| Crystal | Space group | System | Theory | Remark | Result |
|---|---|---|---|---|---|
| Sr2GaTaO6 (strontium gallium tantalum oxide) | I4/m, #87 | holes | HSE06 + spin-orbit coupling | - | maximum power factor divided by relaxation time at 300 K 29 ×10¹⁰ W/(m K² s); maximum power factor divided by relaxation time at 600 K 59 ×10¹⁰ W/(m K² s); maximum power factor divided by relaxation time at 900 K 76 ×10¹⁰ W/(m K² s) |
| AuO (gold oxide) | C2/c, #15 | holes | HSE06 + spin-orbit coupling | - | maximum power factor divided by relaxation time at 300 K 18 ×10¹⁰ W/(m K² s); maximum power factor divided by relaxation time at 600 K 34 ×10¹⁰ W/(m K² s); maximum power factor divided by relaxation time at 900 K 46 ×10¹⁰ W/(m K² s) |
| MgCdSe2 (magnesium cadmium selenide) | P-4m2, #115 | electrons | HSE06 + spin-orbit coupling | - | maximum power factor divided by relaxation time at 300 K 1.7 ×10¹⁰ W/(m K² s); maximum power factor divided by relaxation time at 600 K 4.6 ×10¹⁰ W/(m K² s); maximum power factor divided by relaxation time at 900 K 8.2 ×10¹⁰ W/(m K² s) |
| KPd2O3 (potassium palladium oxide) | R-3m, #166 | electrons | r2SCAN + spin-orbit coupling | The undoped crystal's own electrons and holes change the coefficient by 10 μV/K or more up to 10¹⁹ per cm³ at 600 K and up to 10²⁰ at 900 K, and the second set's often at heavier doping and lower temperature too. Those values, of which some even have their sign reversed, hang on the gap, and on giving electrons and holes the same relaxation time. r2SCAN usually makes a gap too narrow. HSE06 gives these bands a gap of 1.71 eV | maximum power factor divided by relaxation time at 300 K 19 ×10¹⁰ W/(m K² s); maximum power factor divided by relaxation time at 600 K 23 ×10¹⁰ W/(m K² s); maximum power factor divided by relaxation time at 900 K 21 ×10¹⁰ W/(m K² s) |
| Ga2Ag2SeS3 | C2, #5 | electrons | r2SCAN + spin-orbit coupling | - | maximum power factor divided by relaxation time at 300 K 1.6 ×10¹⁰ W/(m K² s); maximum power factor divided by relaxation time at 600 K 4.4 ×10¹⁰ W/(m K² s); maximum power factor divided by relaxation time at 900 K 7.8 ×10¹⁰ W/(m K² s) |
| ScGaAl2O6 | C2/c | holes | HSE06 + spin-orbit coupling | - | maximum power factor divided by relaxation time at 300 K 16 ×10¹⁰ W/(m K² s); maximum power factor divided by relaxation time at 600 K 31 ×10¹⁰ W/(m K² s); maximum power factor divided by relaxation time at 900 K 34 ×10¹⁰ W/(m K² s) |
| NaPTeO5 | P-1 | holes | r2SCAN + spin-orbit coupling | - | maximum power factor divided by relaxation time at 300 K 12 ×10¹⁰ W/(m K² s); maximum power factor divided by relaxation time at 600 K 19 ×10¹⁰ W/(m K² s); maximum power factor divided by relaxation time at 900 K 22 ×10¹⁰ W/(m K² s) |
| Cu2SrGeS4 | P3221, #154 | electrons | r2SCAN + spin-orbit coupling | - | maximum power factor divided by relaxation time at 300 K 7.9 ×10¹⁰ W/(m K² s); maximum power factor divided by relaxation time at 600 K 18 ×10¹⁰ W/(m K² s); maximum power factor divided by relaxation time at 900 K 24 ×10¹⁰ W/(m K² s) |
| Ba5SrO6 (barium strontium oxide) | C2/m, #12 | holes | HSE06 + spin-orbit coupling | - | maximum power factor divided by relaxation time at 300 K 31 ×10¹⁰ W/(m K² s); maximum power factor divided by relaxation time at 600 K 56 ×10¹⁰ W/(m K² s); maximum power factor divided by relaxation time at 900 K 66 ×10¹⁰ W/(m K² s) |
| In2O3 (indium oxide) | Pnma, #62 | electrons | r2SCAN + spin-orbit coupling | The undoped crystal's own electrons and holes change the coefficient by 10 μV/K or more up to 10¹⁸ per cm³ at 900 K, and the second set's often at heavier doping and lower temperature too. Those values hang on the gap, and on giving electrons and holes the same relaxation time. r2SCAN usually makes a gap too narrow. HSE06 gives these bands a gap of 1.68 eV | maximum power factor divided by relaxation time at 300 K 1.5 ×10¹⁰ W/(m K² s); maximum power factor divided by relaxation time at 600 K 4.3 ×10¹⁰ W/(m K² s); maximum power factor divided by relaxation time at 900 K 7.8 ×10¹⁰ W/(m K² s) |
| Sb4Te3Se3 | Cm, #8 | holes | HSE06 + spin-orbit coupling | - | peak relaxation-time-normalized power factor at 300 K with S at least 100 μV K⁻¹ in absolute value 16 ×10¹⁰ W/(m K² s) |
| ZrOTe | P4/nmm, #129 | electrons | HSE06 + spin-orbit coupling | - | maximum power factor divided by relaxation time at 300 K 20 ×10¹⁰ W/(m K² s); maximum power factor divided by relaxation time at 600 K 52 ×10¹⁰ W/(m K² s); maximum power factor divided by relaxation time at 900 K 77 ×10¹⁰ W/(m K² s) |
| Sr2ZnN2 (strontium zinc nitride) | I4/mmm, #139 | electrons | HSE06 + spin-orbit coupling | - | maximum power factor divided by relaxation time at 300 K 22 ×10¹⁰ W/(m K² s); maximum power factor divided by relaxation time at 600 K 60 ×10¹⁰ W/(m K² s); maximum power factor divided by relaxation time at 900 K 93 ×10¹⁰ W/(m K² s) |
| ZnScGaO4 (zinc scandium gallium oxide) | R3m, #160 | electrons | r2SCAN + spin-orbit coupling | - | maximum power factor divided by relaxation time at 300 K 2.5 ×10¹⁰ W/(m K² s); maximum power factor divided by relaxation time at 600 K 6.7 ×10¹⁰ W/(m K² s); maximum power factor divided by relaxation time at 900 K 12 ×10¹⁰ W/(m K² s) |
| CsHgBr3 | P3121 | holes | HSE06 + spin-orbit coupling | - | maximum power factor divided by relaxation time at 300 K 7.8 ×10¹⁰ W/(m K² s); maximum power factor divided by relaxation time at 600 K 9.0 ×10¹⁰ W/(m K² s); maximum power factor divided by relaxation time at 900 K 8.7 ×10¹⁰ W/(m K² s) |
| YBi2InO6 (yttrium bismuth indium oxide) | P21/c, #14 | holes | r2SCAN + spin-orbit coupling | - | maximum power factor divided by relaxation time at 300 K 18 ×10¹⁰ W/(m K² s) |
| K3Cu3As2 | R-3m | holes | r2SCAN + spin-orbit coupling | The undoped crystal's own electrons and holes change the coefficient by 10 μV/K or more up to 10¹⁸ per cm³ at 900 K, and the second set's often at heavier doping and lower temperature too. Those values hang on the gap, and on giving electrons and holes the same relaxation time. r2SCAN usually makes a gap too narrow. HSE06 gives these bands a gap of 2.04 eV | maximum power factor divided by relaxation time at 300 K 19 ×10¹⁰ W/(m K² s); maximum power factor divided by relaxation time at 600 K 36 ×10¹⁰ W/(m K² s); maximum power factor divided by relaxation time at 900 K 41 ×10¹⁰ W/(m K² s) |
| BaCaZnSb2 (barium calcium zinc antimonide) | Cmc21, #36 | electrons | r2SCAN + spin-orbit coupling | The undoped crystal's own electrons and holes change the coefficient by 10 μV/K or more up to 10¹⁸ per cm³ at 300 K, up to 10¹⁹ at 600 K and up to 10¹⁹ at 900 K, and the second set's often at heavier doping and lower temperature too. Those values hang on the gap, and on giving electrons and holes the same relaxation time. r2SCAN usually makes a gap too narrow. HSE06 gives these bands a gap of 0.36 eV | maximum power factor divided by relaxation time at 300 K 3.6 ×10¹⁰ W/(m K² s); maximum power factor divided by relaxation time at 600 K 9.9 ×10¹⁰ W/(m K² s); maximum power factor divided by relaxation time at 900 K 19 ×10¹⁰ W/(m K² s) |
| Cs2SiSe4 | C2/m | electrons | r2SCAN + spin-orbit coupling | - | maximum power factor divided by relaxation time at 300 K 5.4 ×10¹⁰ W/(m K² s); maximum power factor divided by relaxation time at 600 K 6.2 ×10¹⁰ W/(m K² s); maximum power factor divided by relaxation time at 900 K 5.4 ×10¹⁰ W/(m K² s) |
| SrV2O6 (strontium vanadium oxide) | Pnma, #62 | electrons | HSE06 + spin-orbit coupling | The electrons are so heavy that they may hop rather than move in bands, which the calculation assumes | maximum power factor divided by relaxation time at 300 K 18 ×10¹⁰ W/(m K² s); maximum power factor divided by relaxation time at 600 K 27 ×10¹⁰ W/(m K² s); maximum power factor divided by relaxation time at 900 K 29 ×10¹⁰ W/(m K² s) |
| CsClO3 | R3m, #160 | holes | r2SCAN + spin-orbit coupling | - | maximum power factor divided by relaxation time at 300 K 7.7 ×10¹⁰ W/(m K² s); maximum power factor divided by relaxation time at 600 K 13 ×10¹⁰ W/(m K² s); maximum power factor divided by relaxation time at 900 K 13 ×10¹⁰ W/(m K² s) |
| Cu2CdSiSe2S2 | Fmm2 | electrons | HSE06 + spin-orbit coupling | - | peak relaxation-time-normalized power factor at 600 K with S at least 100 μV K⁻¹ in absolute value 4.8 ×10¹⁰ W/(m K² s); peak relaxation-time-normalized power factor at 900 K with S at least 100 μV K⁻¹ in absolute value 9.5 ×10¹⁰ W/(m K² s) |
| BaS2 (barium sulfide) | C2/c, #15 | electrons | r2SCAN + spin-orbit coupling | - | maximum power factor divided by relaxation time at 300 K 73 ×10¹⁰ W/(m K² s); maximum power factor divided by relaxation time at 600 K 120 ×10¹⁰ W/(m K² s); maximum power factor divided by relaxation time at 900 K 150 ×10¹⁰ W/(m K² s) |
| Ca3In2P4 (calcium indium phosphide) | Pnnm, #58 | holes | r2SCAN + spin-orbit coupling | - | maximum power factor divided by relaxation time at 300 K 4.4 ×10¹⁰ W/(m K² s); maximum power factor divided by relaxation time at 600 K 14 ×10¹⁰ W/(m K² s); maximum power factor divided by relaxation time at 900 K 26 ×10¹⁰ W/(m K² s) |
| CaTiO3 (calcium titanium oxide) | Cmcm, #63 | electrons | HSE06 + spin-orbit coupling | - | maximum power factor divided by relaxation time at 300 K 18 ×10¹⁰ W/(m K² s); maximum power factor divided by relaxation time at 600 K 55 ×10¹⁰ W/(m K² s); maximum power factor divided by relaxation time at 900 K 92 ×10¹⁰ W/(m K² s) |
| AgP3Se6 | C2, #5 | holes | HSE06 + spin-orbit coupling | - | maximum power factor divided by relaxation time at 300 K 3.7 ×10¹⁰ W/(m K² s); maximum power factor divided by relaxation time at 600 K 12 ×10¹⁰ W/(m K² s); maximum power factor divided by relaxation time at 900 K 21 ×10¹⁰ W/(m K² s) |
| SrInAlTe4 (strontium indium aluminum telluride) | P4/nbm, #125 | electrons | r2SCAN + spin-orbit coupling | The undoped crystal's own electrons and holes change the coefficient by 10 μV/K or more up to 10¹⁸ per cm³ at 900 K, and the second set's often at heavier doping and lower temperature too. Those values hang on the gap, and on giving electrons and holes the same relaxation time. r2SCAN usually makes a gap too narrow. HSE06 gives these bands a gap of 1.27 eV | maximum power factor divided by relaxation time at 300 K 5.1 ×10¹⁰ W/(m K² s); maximum power factor divided by relaxation time at 600 K 17 ×10¹⁰ W/(m K² s); maximum power factor divided by relaxation time at 900 K 30 ×10¹⁰ W/(m K² s) |
| Na2ZrSe3 (sodium zirconium selenide) | C2/m, #12 | holes | r2SCAN + spin-orbit coupling | - | maximum power factor divided by relaxation time at 300 K 5.2 ×10¹⁰ W/(m K² s); maximum power factor divided by relaxation time at 600 K 18 ×10¹⁰ W/(m K² s); maximum power factor divided by relaxation time at 900 K 30 ×10¹⁰ W/(m K² s) |
| BaTa2N4 (barium tantalum nitride) | Cc, #9 | electrons | HSE06 + spin-orbit coupling | - | maximum power factor divided by relaxation time at 300 K 13 ×10¹⁰ W/(m K² s); maximum power factor divided by relaxation time at 600 K 26 ×10¹⁰ W/(m K² s); maximum power factor divided by relaxation time at 900 K 31 ×10¹⁰ W/(m K² s) |
| chalcopyrite SnCdP2 | I-42d, #122 | holes | HSE06 + spin-orbit coupling | - | maximum power factor divided by relaxation time at 300 K 12 ×10¹⁰ W/(m K² s); maximum power factor divided by relaxation time at 600 K 38 ×10¹⁰ W/(m K² s); maximum power factor divided by relaxation time at 900 K 68 ×10¹⁰ W/(m K² s) |
| CaSnV2O8 (calcium tin vanadium oxide) | C2/m, #12 | electrons | r2SCAN + spin-orbit coupling | - | maximum power factor divided by relaxation time at 300 K 17 ×10¹⁰ W/(m K² s); maximum power factor divided by relaxation time at 600 K 27 ×10¹⁰ W/(m K² s); maximum power factor divided by relaxation time at 900 K 30 ×10¹⁰ W/(m K² s) |
| Tl3AsO4 | P63, #173 | holes | r2SCAN + spin-orbit coupling | - | maximum power factor divided by relaxation time at 300 K 12 ×10¹⁰ W/(m K² s); maximum power factor divided by relaxation time at 600 K 22 ×10¹⁰ W/(m K² s); maximum power factor divided by relaxation time at 900 K 30 ×10¹⁰ W/(m K² s) |